* CrB-type ScSi: r²SCAN TCR at 300 K 0.41 % per K, resistivity ρ at T = 77 K 1.4 μΩ cm, 8 nm wire resistivity at 300 K along the best of three axes 14 μΩ cm, electronic mean free path λ at T = 300 K weighted by contribution to the current 9.2 nm, Drude lifetime τD at T = 300 K 17 fs, electronic thermal conductivity from the Wiedemann–Franz law at 300 K 41 W/(m·K)
* titanium(10-11)/SRO(010) interface: r2SCAN+rVV10 shortest nearest-neighbour distance across the interface 1.82 Å